Simulation summary

r2SCAN+U+rVV10 run on tetragonal Cs2RbCr2Br7 (I4/mmm) finished: electrons per atom (filled shells, Br 4p) = 5.6, band centre from the Fermi level (filled shells, Br 4p) = -3.32 eV
DFT-r2SCAN run on monoclinic Na3Mg(CO3)(PO4) (P2_1/m) finished: electron effective mass = 0.62 electron masses
DFT-r2SCAN run on trigonal GeSiO4 (P3_121) finished: magnetic moment = 0.00 μB per atom
DFT-r2SCAN run on titanium mononitride finished: highest mode slope = 3.7 cm-1/GPa, highest mode Gruneisen parameter = 2.10, least Gruneisen parameter of modes from 50 cm-1 = 2.1, bulk modulus = 296 GPa; vs experiment: bulk modulus 318 GPa (rock-salt)